{"formula": "IrB", "sg": "Immm", "xc": "r2SCAN", "unit cell volume [Å³]": 88.61, "number of atoms in the cell": 8}
{"formula": "NHCl4", "sg": "P-1", "xc": "HSE06+D3", "unit cell volume (12 atoms) [Å³]": 260.2}
{"formula": "SnCdCu2Se4", "sg": "Fmm2", "xc": "PET-OMAD-S (machine-learned potential)", "unit cell volume [Å³]": 767.5, "number of atoms in the cell": 32}
{"formula": "SbGaS3", "sg": "R3c", "xc": "r2SCAN", "unit cell volume (hexagonal axes, 30 atoms) [Å³]": 677.8, "volume per atom [Å³]": 22.59}